Computed values

| Formula | Space group | Case | Method | Remark | Substitution energy E_sub [eV] |
|---|---|---|---|---|---|
| copper thiophosphate | Pmn21, no. 31 | Mn_Cu center (site 1 of 2), 1-in-12 replacement | PET-OMat-S (machine-learned potential) | - | 0.1 |
| Cr3Mn3Te8 | R-3m | Fe substituting for Mn (6-fold site), 1 in 6 | optPBE-vdW | doubtful: it includes the strain energy of another functional's geometry | 0.7 |